Calculated properties

Ag2CO3 [P1] by PBE+D3 → total spin moment 0.00 μB per formula unit